We ran WC on CuLaCaSSe<sub>2</sub> (space group Cmcm) and found that its conventional cell volume is 551.4 Å³ and its number of formula units Z is 4.

We ran optPBE-vdW on NiSb4Te7 (space group P-3m1) and found that its conventional cell volume (12 atoms) is 377.6 Å³.

We ran r²SCAN+D3 on GdSi (gadolinium monosilicide) (space group Pnma) and found that its conventional cell volume (8 atoms) is 175.2 Å³.

When Sn<sub>2</sub>Pt<sub>3</sub>Sb<sub>4</sub> (space group Pbca) is calculated with r2SCAN meta-GGA, the conventional cell volume is 832.3 Å³, the number of formula units Z is 4 and the volume per atom is 23.12 Å³.

When Ti<sub>6</sub>Ge<sub>2</sub>N<sub>9</sub> (space group R-3m) is calculated with r2SCAN meta-GGA, the conventional cell volume (hexagonal axes) is 524.8 Å³ and the number of formula units Z is 3.

When InAg<sub>23</sub>BAs<sub>7</sub>S<sub>32</sub> (space group P1) is calculated with r²SCANh, the conventional cell volume is 1421 Å³ and the number of atoms in the cell is 64.

When SnNiCuPd (space group Pmn2<sub>1</sub>) is calculated with DFT-LDA, the conventional cell volume is 109.3 Å³ and the number of atoms in the cell is 8.

We ran r2SCAN meta-GGA on V<sub>2</sub>ScB<sub>4</sub>C (space group R-3m) and found that its conventional cell volume (hexagonal axes) is 211.9 Å³ and its number of formula units Z is 3.

We ran r2SCAN meta-GGA on TlAu<sub>3</sub>Ge (space group Amm2) and found that its conventional cell volume is 447.0 Å³, its number of atoms in the cell is 20 and its volume per atom is 22.35 Å³.

We ran r²SCAN+rVV10 on KPb2(CO3)2F (space group P63/mmc) and found that its conventional cell volume (24 atoms) is 331.2 Å³.

We ran r2SCAN meta-GGA on Cu<sub>3</sub>Ca<sub>2</sub>Si<sub>5</sub> (space group P-4m2) and found that its conventional cell volume is 164.0 Å³ and its number of formula units Z is 1.

When SnLu<sub>3</sub>C (space group Pm-3m) is calculated with OFR2, the conventional cell volume is 103.7 Å³ and the number of atoms in the cell is 5.

We ran SevenNet-l3i5 (machine-learned potential) on tetragonal PbTiO3 (space group P4mm) and found that its conventional cell volume is 70.72 Å³ and its number of atoms in the cell is 5.

We ran vdW-DF-C09 on CrFCl<sub>2</sub> (space group Immm) and found that its conventional cell volume is 140.1 Å³ and its number of formula units Z is 2.

We ran SevenNet-0 (machine-learned potential) on MoVGe<sub>4</sub> (space group P2<sub>1</sub>/m) and found that its conventional cell volume (12 atoms) is 189.2 Å³.

We ran r2SCAN meta-GGA on PuNpAs<sub>3</sub>Te (space group P2<sub>1</sub>/m) and found that its conventional cell volume (Z = 2) is 292.6 Å³.

When In2AlP3 (space group I-4m2) is calculated with DFT (PBEsol), the conventional cell volume (Z = 2) is 283.3 Å³.

When IrMoNbTi (space group F-43m) is calculated with r2SCAN meta-GGA, the conventional cell volume is 251.2 Å³, the number of formula units Z is 4 and the volume per atom is 15.70 Å³.

We ran r2SCAN meta-GGA on ThBaRb<sub>2</sub>S<sub>4</sub> (space group P2/m) and found that its conventional cell volume is 258.8 Å³ and its number of atoms in the cell is 8.

We ran DFT-LDA on SnAl<sub>2</sub>Ru<sub>3</sub> (space group P-3m1) and found that its conventional cell volume (6 atoms) is 83.99 Å³.

We ran AM05 on ordered HfSi<sub>0.75</sub>Ge<sub>0.25</sub> (space group Pm) and found that its conventional cell volume (8 atoms) is 135.1 Å³ and its volume per atom is 16.89 Å³.

When PbCd<sub>3</sub>S<sub>4</sub> (space group Pm-3m) is calculated with MACE-MPA-0 (machine-learned potential), the conventional cell volume is 178.6 Å³, the number of formula units Z is 1 and the volume per atom is 22.33 Å³.

When Sn<sub>2</sub>Zn<sub>2</sub>Ir<sub>12</sub>Sc<sub>4</sub>Cs (space group Cmmm) is calculated with r2SCAN meta-GGA, the conventional cell volume (Z = 2) is 767.8 Å³.

When Ni<sub>2</sub>MgY<sub>6</sub> (space group Immm) is calculated with r2SCAN meta-GGA, the conventional cell volume is 933.1 Å³ and the number of formula units Z is 4.